DFT results

We ran PET-OMat-S (machine-learned potential) on orthorhombic Au3InBi2 in Cmcm and found that its unit-cell volume (24 atoms) is 608.0 Å³.
When zinc-blende CdSe in F-43m is calculated with PBE+D3(BJ), the unit-cell volume (8 atoms) is 232.0 Å³.
We ran hybrid DFT (HSE06) on orthorhombic SnTiVN4 in Cmc2_1 and found that its unit-cell volume is 283.0 Å³ and its number of formula units Z is 4.
When hexagonal HfGa2 in P6/mmm is calculated with DFT (LDA), the unit-cell volume is 49.81 Å³ and the number of atoms in the cell is 3.
We ran r2SCAN+rVV10 on trigonal Li2EuSe2 in P-3m1 and found that its unit-cell volume is 110.7 Å³, its number of formula units Z is 1 and its volume per atom is 22.14 Å³.
When monoclinic Sr3Al2In4 in C2/m is calculated with DFT (PBEsol) (remark: doubtful), the unit-cell volume is 504.1 Å³, the number of formula units Z is 2 and the volume per atom is 28.01 Å³.
When triclinic C7H7NO3S in P-1 is calculated with PET-MAD-S 1.6+D3(BJ) (machine-learned potential), the unit-cell volume is 374.1 Å³ and the number of atoms in the cell is 38.
When zinc-blende CdO is calculated with DFT (PBE), the unit-cell volume (Z = 4) is 134.7 Å³.
We ran PET-MAD-S 1.6 (machine-learned potential) on rhombohedral PtNi3Si4 in R3 and found that its unit-cell volume (hexagonal axes) is 289.3 Å³, its number of atoms in the cell is 24 and its volume per atom is 12.06 Å³.
We ran DFT (r2SCAN) on SrMgPt in Pnma and found that its unit-cell volume is 288.4 Å³, its number of atoms in the cell is 12 and its volume per atom is 24.03 Å³.
We ran DFT (PBEsol) on tetragonal Sr2SeS in P4/mmm and found that its unit-cell volume is 113.2 Å³ and its number of formula units Z is 1.
We ran DFT (r2SCAN) on AgAlSe2 in R-3m and found that its unit-cell volume (hexagonal axes, 12 atoms) is 277.5 Å³ and its volume per atom is 23.13 Å³.